{"formula": "tetragonal Al1 Ga8 Mg2", "sg": "P4/mmm, No. 123", "xc": "DFT-r2SCAN", "E above hull [meV/atom]": 90, "crystal binding energy relative to isolated atoms [eV atom⁻¹]": 2.70, "density of states at the Fermi level [per eV per atom]": 0.35, "band-structure Sommerfeld coefficient γ_band [mJ/(mol K²)]": 9.0, "D_calc [g/cm³]": 5.26}